compound, symmetry, functional, remark, magnetic moment per formula unit [μB]
Ir-Co-Ag compound IrCo2Ag, P3m1, DFT-LDA, another spin order may be lower, 3.50